At the r2SCAN+rVV10 level, the 119Sn nuclear gamma resonance (NGR) spectrum of SnAg2BaTe3S [P1, no. 1] shows a δ(Sn) relative to CaSnO3 or SnO2 of 1.78 mm/s, a quadrupolar splitting for Sn of -0.22 mm/s, a Vzz at the Sn nucleus of 2.60 ×10²¹ V/m² and an asymmetry parameter η of the Sn EFG tensor of 0.11.
At the DFT-r2SCAN level, the 119Sn nuclear gamma resonance (NGR) spectrum of SnZn2Rh4V [P4/mmm, no. 123] shows a δ(Sn) relative to CaSnO3 or SnO2 of 1.27 mm/s, a quadrupolar splitting for Sn of 0.00 mm/s, a Vzz at the Sn nucleus of -0.029 ×10²¹ V/m² and an asymmetry parameter η of the Sn EFG tensor of 0.00.
At the r2SCAN+rVV10 level, the 119Sn Mössbauer spectrum of C14H14N2O6Sn [C2/c] shows a δ(Sn) relative to CaSnO3 or SnO2 of 1.30 mm/s, a quadrupolar splitting for Sn of 4.03 mm/s, a Vzz at the Sn nucleus of -48.6 ×10²¹ V/m² and an asymmetry parameter η of the Sn EFG tensor of 0.08.
According to r2SCAN+rVV10, the 119Sn Mössbauer spectrum of Tl2In2SnI6 [C2/m] has a δ(Sn) relative to CaSnO3 or SnO2 of 4.02 mm/s, a quadrupolar splitting for Sn of -0.09 mm/s, a Vzz at the Sn nucleus of 1.04 ×10²¹ V/m² and an asymmetry parameter η of the Sn EFG tensor of 0.49.
At the DFT-r2SCAN level, the 119Sn nuclear gamma resonance (NGR) spectrum of SnY5Si2 [I4/mcm, no. 140] shows a δ(Sn) relative to CaSnO3 or SnO2 of 1.69 mm/s.
According to DFT-r2SCAN, the 119Sn nuclear gamma resonance (NGR) spectrum of Sn2AgCa2 [P4/mbm, no. 127] has a δ(Sn) relative to CaSnO3 or SnO2 of 2.03 mm/s, a quadrupolar splitting for Sn of 1.93 mm/s, a Vzz at the Sn nucleus of -23.2 ×10²¹ V/m² and an asymmetry parameter η of the Sn EFG tensor of 0.04.
At the r2SCAN+rVV10 level, the 119Sn nuclear gamma resonance (NGR) spectrum of SnPd2O6 [C2/m, no. 12] shows a δ(Sn) relative to CaSnO3 or SnO2 of 0.45 mm/s, a quadrupolar splitting for Sn of -1.33 mm/s, a Vzz at the Sn nucleus of 16.0 ×10²¹ V/m² and an asymmetry parameter η of the Sn EFG tensor of 0.06.
According to DFT-r2SCAN, the 119Sn nuclear gamma resonance (NGR) spectrum of ordered Cr2Sn0.5Ge0.5C [P-6m2, no. 187] has a δ(Sn) relative to CaSnO3 or SnO2 of 2.00 mm/s, a quadrupolar splitting for Sn of 1.93 mm/s, a Vzz at the Sn nucleus of -23.3 ×10²¹ V/m² and an asymmetry parameter η of the Sn EFG tensor of 0.00.
At the r2SCAN+rVV10 level, the 119Sn nuclear gamma resonance (NGR) spectrum of Bi3SnSb4 [Amm2, no. 38] shows a δ(Sn) relative to CaSnO3 or SnO2 of 2.53 mm/s, a quadrupolar splitting for Sn of -0.36 mm/s, a Vzz at the Sn nucleus of 4.33 ×10²¹ V/m² and an asymmetry parameter η of the Sn EFG tensor of 0.26.
According to DFT-r2SCAN, the 119Sn nuclear gamma resonance (NGR) spectrum of silver zinc tin sulfide [I-4, no. 82] has a δ(Sn) relative to CaSnO3 or SnO2 of 1.43 mm/s, a quadrupolar splitting for Sn of 0.06 mm/s, a Vzz at the Sn nucleus of -0.67 ×10²¹ V/m² and an asymmetry parameter η of the Sn EFG tensor of 0.00.
According to DFT-r2SCAN, the 119Sn nuclear gamma resonance (NGR) spectrum of SnPt6Rh2 [P4_2/mnm, no. 136] has a δ(Sn) relative to CaSnO3 or SnO2 of 1.05 mm/s, a quadrupolar splitting for Sn of -0.31 mm/s, a Vzz at the Sn nucleus of 3.62 ×10²¹ V/m² and an asymmetry parameter η of the Sn EFG tensor of 0.53.
At the DFT-r2SCAN level, the 119Sn nuclear gamma resonance (NGR) spectrum of SnMgLa [P6_3/mmc, no. 194] shows a δ(Sn) relative to CaSnO3 or SnO2 of 1.78 mm/s, a quadrupolar splitting for Sn of -0.29 mm/s, a Vzz at the Sn nucleus of 3.54 ×10²¹ V/m² and an asymmetry parameter η of the Sn EFG tensor of 0.00.
According to r2SCAN+rVV10, the 119Sn Mössbauer spectrum of AuScSnTe3 [P21/m] has a δ(Sn) relative to CaSnO3 or SnO2 of 3.65 mm/s, a quadrupolar splitting for Sn of -0.39 mm/s, a Vzz at the Sn nucleus of 4.56 ×10²¹ V/m² and an asymmetry parameter η of the Sn EFG tensor of 0.42.
At the DFT-r2SCAN level, the 119Sn Mössbauer spectrum of YSnSi [Cmcm] shows a δ(Sn) relative to CaSnO3 or SnO2 of 2.08 mm/s, a quadrupolar splitting for Sn of 1.49 mm/s, a Vzz at the Sn nucleus of -17.8 ×10²¹ V/m² and an asymmetry parameter η of the Sn EFG tensor of 0.27.
At the DFT-r2SCAN level, the 119Sn Mössbauer spectrum of BaIrSnGe [P4/nmm] shows a δ(Sn) relative to CaSnO3 or SnO2 of 2.29 mm/s, a quadrupolar splitting for Sn of 0.97 mm/s, a Vzz at the Sn nucleus of -11.7 ×10²¹ V/m² and an asymmetry parameter η of the Sn EFG tensor of 0.00.
According to DFT-r2SCAN, the 119Sn Mössbauer spectrum of In8Ga5Sn [I-4] has a δ(Sn) relative to CaSnO3 or SnO2 of 2.70 mm/s, a quadrupolar splitting for Sn of -0.21 mm/s, a Vzz at the Sn nucleus of 2.55 ×10²¹ V/m² and an asymmetry parameter η of the Sn EFG tensor of 0.00.
At the DFT-r2SCAN level, the 119Sn Mössbauer spectrum of La8NiSn2 [C2/m] shows a δ(Sn) relative to CaSnO3 or SnO2 of 1.81 mm/s, a quadrupolar splitting for Sn of 0.47 mm/s, a Vzz at the Sn nucleus of -5.29 ×10²¹ V/m² and an asymmetry parameter η of the Sn EFG tensor of 0.62.
At the DFT-r2SCAN level, the 119Sn nuclear gamma resonance (NGR) spectrum of SnTi4SbN2 [P-6m2, no. 187] shows a δ(Sn) relative to CaSnO3 or SnO2 of 2.05 mm/s, a quadrupolar splitting for Sn of 2.37 mm/s, a Vzz at the Sn nucleus of -28.6 ×10²¹ V/m² and an asymmetry parameter η of the Sn EFG tensor of 0.00.
According to r2SCAN+rVV10, the 119Sn nuclear gamma resonance (NGR) spectrum of SnErKI6 [P312, no. 149] has a δ(Sn) relative to CaSnO3 or SnO2 of 4.04 mm/s, a quadrupolar splitting for Sn of 0.01 mm/s, a Vzz at the Sn nucleus of -0.102 ×10²¹ V/m² and an asymmetry parameter η of the Sn EFG tensor of 0.00.
According to DFT-r2SCAN, the 119Sn Mössbauer spectrum of SnSi2O6 [C2/c] has a δ(Sn) relative to CaSnO3 or SnO2 of -0.07 mm/s, a quadrupolar splitting for Sn of 0.44 mm/s, a Vzz at the Sn nucleus of -4.86 ×10²¹ V/m² and an asymmetry parameter η of the Sn EFG tensor of 0.77.
At the r2SCAN+rVV10 level, the 119Sn nuclear gamma resonance (NGR) spectrum of ordered Sn0.5Ge0.5S [Pmn2_1, no. 31] shows a δ(Sn) relative to CaSnO3 or SnO2 of 3.26 mm/s, a quadrupolar splitting for Sn of 1.19 mm/s, a Vzz at the Sn nucleus of -14.0 ×10²¹ V/m² and an asymmetry parameter η of the Sn EFG tensor of 0.36.
At the DFT-r2SCAN level, the 119Sn Mössbauer spectrum of TiNb14Sn [P4/mmm] shows a δ(Sn) relative to CaSnO3 or SnO2 of 1.42 mm/s, a quadrupolar splitting for Sn of 0.08 mm/s, a Vzz at the Sn nucleus of -0.93 ×10²¹ V/m² and an asymmetry parameter η of the Sn EFG tensor of 0.00.
At the DFT-r2SCAN level, the 119Sn Mössbauer spectrum of Au6GaSn [R-3] shows a δ(Sn) relative to CaSnO3 or SnO2 of 2.14 mm/s, a quadrupolar splitting for Sn of -1.16 mm/s, a Vzz at the Sn nucleus of 14.0 ×10²¹ V/m² and an asymmetry parameter η of the Sn EFG tensor of 0.04.
According to r2SCAN+rVV10, the 119Sn nuclear gamma resonance (NGR) spectrum of Sn2CrInCl8 [P-1, no. 2] has a δ(Sn) relative to CaSnO3 or SnO2 of 4.00 mm/s, a quadrupolar splitting for Sn of 0.73 mm/s, a Vzz at the Sn nucleus of -8.68 ×10²¹ V/m² and an asymmetry parameter η of the Sn EFG tensor of 0.22.
At the r2SCAN+rVV10 level, the 119Sn nuclear gamma resonance (NGR) spectrum of SnBaRb2Te4 [I-42m, no. 121] shows a δ(Sn) relative to CaSnO3 or SnO2 of 1.78 mm/s, a quadrupolar splitting for Sn of 0.00 mm/s, a Vzz at the Sn nucleus of 0.036 ×10²¹ V/m² and an asymmetry parameter η of the Sn EFG tensor of 0.00.
At the DFT-r2SCAN level, the 119Sn Mössbauer spectrum of U2Pt2Sn [P42/mnm] shows a δ(Sn) relative to CaSnO3 or SnO2 of 1.92 mm/s, a quadrupolar splitting for Sn of -0.16 mm/s, a Vzz at the Sn nucleus of 1.96 ×10²¹ V/m² and an asymmetry parameter η of the Sn EFG tensor of 0.00.
At the DFT-r2SCAN level, the 119Sn Mössbauer spectrum of TiTa6Sn [Amm2] shows a δ(Sn) relative to CaSnO3 or SnO2 of 1.43 mm/s, a quadrupolar splitting for Sn of 0.07 mm/s, a Vzz at the Sn nucleus of -0.76 ×10²¹ V/m² and an asymmetry parameter η of the Sn EFG tensor of 0.45.
At the DFT-r2SCAN level, the 119Sn nuclear gamma resonance (NGR) spectrum of Sn2Mg6La [P4/mmm, no. 123] shows a δ(Sn) relative to CaSnO3 or SnO2 of 1.98 mm/s, a quadrupolar splitting for Sn of -1.25 mm/s, a Vzz at the Sn nucleus of 15.1 ×10²¹ V/m² and an asymmetry parameter η of the Sn EFG tensor of 0.00.
At the DFT-r2SCAN level, the 119Sn nuclear gamma resonance (NGR) spectrum of Cr2SnV3P6O24 [P1, no. 1] shows a δ(Sn) relative to CaSnO3 or SnO2 of -0.23 mm/s, a quadrupolar splitting for Sn of 0.38 mm/s, a Vzz at the Sn nucleus of -4.37 ×10²¹ V/m² and an asymmetry parameter η of the Sn EFG tensor of 0.59.
According to r2SCAN+rVV10, the 119Sn nuclear gamma resonance (NGR) spectrum of SnCs2P2Se6 [P2_1/c, no. 14] has a δ(Sn) relative to CaSnO3 or SnO2 of 3.54 mm/s, a quadrupolar splitting for Sn of 0.78 mm/s, a Vzz at the Sn nucleus of -9.40 ×10²¹ V/m² and an asymmetry parameter η of the Sn EFG tensor of 0.10.
According to DFT-r2SCAN, the 119Sn nuclear gamma resonance (NGR) spectrum of SnCuIrZr [F-43m, no. 216] has a δ(Sn) relative to CaSnO3 or SnO2 of 1.20 mm/s and a quadrupolar splitting for Sn of 0.00 mm/s.
At the DFT-r2SCAN level, the 119Sn Mössbauer spectrum of Zr3Ru4Sn [R-3m] shows a δ(Sn) relative to CaSnO3 or SnO2 of 1.33 mm/s, a quadrupolar splitting for Sn of -0.14 mm/s, a Vzz at the Sn nucleus of 1.72 ×10²¹ V/m² and an asymmetry parameter η of the Sn EFG tensor of 0.00.